the potassium samarium iridium oxide K₂Sm₂IrO₇ (space group R3̄c) was studied in r²SCAN, where its magnitude of the Ir spin magnetic moment with spin-orbit coupling, excluding 4f moments equals 1.11 Bohr magnetons.